Q: What does PBEsol, harmonic give for ilmenite-type NiMnO3 [R-3]?
A: The top of the phonon spectrum by PBEsol is 647 cm⁻¹, the most imaginary phonon (negative, or 0 if there is none) by PBEsol is 0 cm⁻¹, the lowest optical phonon at Γ (negative if imaginary) by PBEsol is 197 cm⁻¹ and the harmonic heat capacity at 298 K by PBEsol is 90.5 J/(mol K).

Q: What does PBEsol, harmonic give for elpasolite YLiCs2Cl6?
A: The top of the phonon spectrum by PBEsol is 300 cm⁻¹, the most imaginary phonon (negative, or 0 if there is none) by PBEsol is 0 cm⁻¹, the lowest optical phonon at Γ (negative if imaginary) by PBEsol is 43 cm⁻¹, the harmonic heat capacity at 298 K by PBEsol is 239 J/(mol K) and the frequency of the octahedra's tilt by PBEsol (negative if imaginary) is 43 cm⁻¹.

Q: What does PBEsol, harmonic give for ThSbTe [P4/nmm]?
A: The top of the phonon spectrum by PBEsol is 155 cm⁻¹, the most imaginary phonon (negative, or 0 if there is none) by PBEsol is 0 cm⁻¹, the lowest optical phonon at Γ (negative if imaginary) by PBEsol is 53 cm⁻¹, the harmonic heat capacity at 298 K by PBEsol is 73.2 J/(mol K), the mean frequency of Te's vibrations by PBEsol is 106 cm⁻¹ and the root-mean-square displacement of Te along one axis at 298 K by PBEsol is 0.087 Å.